Simulation summary

Compound & Method & Theoretical band gap [eV] \\
\hline
Suzuki-type Na$_6$MgBr$_8$ & HSE06 & 5.42 \\